Computed values

Formula	Space group	Method	Result
barium strontium tungsten oxide Ba2SrWO6	C2/m	HSE06	cell volume 315.4 Å³; number of atoms in the cell 20
Sc3As2S	P-3m1	MACE-MPA-0 (machine-learned potential)	cell volume (Z = 1) 118.3 Å³
intermetallic Ti4Ru3In	P4/mmm	PET-OMat-S (machine-learned potential)	cell volume (8 atoms) 125.3 Å³
w-indium(III) nitride	-	PBEsol	cell volume 61.59 Å³; number of atoms in the cell 4
PbB2HfSe6	R-3	HSE06	cell volume (hexagonal axes) 762.9 Å³; number of formula units Z 3; volume per atom 25.43 Å³
scandium silicide Sc2Si	Cmcm	PBEsol	cell volume 237.7 Å³; number of atoms in the cell 12
Heusler Rh2MnSn	Fm-3m	B3LYP	cell volume (16 atoms) 256.0 Å³; volume per atom 16.00 Å³
CaAl2HfO6	P4/mmm	r2SCAN+rVV10	cell volume 96.08 Å³; number of formula units Z 1
Co8GeSi7	R3	MACE-MPA-0 (machine-learned potential)	cell volume (hexagonal axes) 524.6 Å³; number of atoms in the cell 48
Na2CdSiSeS3	Cmc21	r²SCAN	cell volume 694.0 Å³; number of formula units Z 4; volume per atom 21.69 Å³
tungsten titanium sulfide WTiS4	Imma	GFN1-xTB (tight binding)	cell volume (24 atoms) 412.8 Å³
yttrium aluminum selenide Y2Al2Se	R-3m	r²SCAN	cell volume (hexagonal axes, 15 atoms) 348.8 Å³